First-principles data

[BLYP+D3] orthorhombic ordered Cd0.5Zn0.5O in #65: unit cell volume (16 atoms) = 243.1 Å³
[PBEsol+D3] cubic AlB3P4 in #215: cell volume V (Z = 1) = 110.3 Å³, volume per atom = 13.79 Å³
[r2SCAN] trigonal Sc2Ti2Cu2C3 in #164: unit-cell volume (9 atoms) = 115.4 Å³
[PBEsol] tetragonal BaSrTi2O6 in #107: volume of the unit cell (20 atoms) = 246.5 Å³
[PBEsol] WMo3Ru12 in Pmm2: unit cell volume = 220.9 Å³, number of formula units Z = 1
[r2SCAN] monoclinic ScGa2 in #11: unit cell volume (Z = 2) = 109.9 Å³
[r2SCAN] triclinic K2Mg(H2P2O7)2·2H2O in #2: unit cell volume (Z = 1) = 357.1 Å³
[r2SCAN+D3(BJ)] trigonal HfSnS2Te2 in #164: volume of the unit cell (6 atoms) = 157.9 Å³
[PBEsol] orthorhombic NiPdGe2 in #31: unit cell volume (Z = 2) = 116.4 Å³, volume per atom = 14.54 Å³
[r2SCAN+rVV10] monoclinic LaSc3Te6 in #14: unit cell volume (Z = 8) = 2498 Å³
[r2SCAN] Ca2MgPt2Ge3 in Cm: volume of the conventional unit cell (16 atoms) = 310.7 Å³
[r2SCAN] tetragonal Hf5Bi2H4 in #139: unit cell volume = 380.4 Å³, number of atoms in the cell = 22